crystal; symmetry; system; theory; remark; magnetization M [μB/atom]; measured
ordered Mg₀.₂₅Hg₀.₅Cd₀.₂₅Te; I4̄2m, no. 121; -; r²SCAN+rVV10; -; 0.0; -
Mg3VSe4; Pm-3m; -; r²SCAN+rVV10; -; 0.0; -
UCuSb2; P21/m; -; DFT (r2SCAN); -; 0.7; -
PaMgCSb; P4/nmm, no. 129; -; DFT (r2SCAN); -; 0.0; -
Li₄Zr₃O₈; P2/c, no. 13; -; DFT (r2SCAN); -; 0.0; -
Hf₅Co₄Pd; P4/mmm, no. 123; -; DFT (r2SCAN); -; 0.0; -
LaCoAl4; Pmma; -; DFT (r2SCAN); -; 0.0; -
ZnCr4Se8; F-43m; -; DFT (r2SCAN); -; 0.8; -
CsMn(PO₄)₂; C2/m, no. 12; -; r²SCAN+U; -; 0.0; -
Fe₆SiB₂; Immm, no. 71; -; DFT (r2SCAN); -; 1.5; -
L21 Co₂FeSi; -; -; optB88-vdW; -; 1.4; saturation moment per atom 1.477 μB (L2_1, 10.2 K)
AgSbTe; Pnma, no. 62; -; r²SCAN+rVV10; -; 0.0; -
TiMoC₂; R3̄m, no. 166; -; DFT (r2SCAN); -; 0.0; -
FeCo₆Zn; P6̄m2, no. 187; -; DFT (r2SCAN); -; 1.6; -
Zr₆FeSb₂; P6̄2m, no. 189; -; DFT (r2SCAN); -; 0.0; -
MnZnGa; Cmcm; -; DFT (r2SCAN); -; 0.0; -
KCoTiSe₃; P2₁/m, no. 11; -; DFT (r2SCAN); -; 0.0; -
V4Si4O13; P-1; -; r²SCAN+U; -; 0.0; -
Ba₅Ga₂Sb; I4/mcm, no. 140; -; DFT (r2SCAN); -; 0.3; -
TcH3C2O2Cl2; P-1; -; r²SCAN+rVV10; -; 0.0; -
InSnF₃; Cm, no. 8; -; r²SCAN+rVV10; -; 0.0; -
CrMoN₂; P4/mmm, no. 123; P = 9 GPa; hybrid DFT (HSE06); doubtful: the run may have ended in a false, metastable or unconverged electronic or spin state; 0.3; -
MgBe₂O₃; Imm2, no. 44; -; DFT (r2SCAN); -; 0.0; -
PbAcAg2F8; P-1; -; DFT (r2SCAN); -; 0.1; -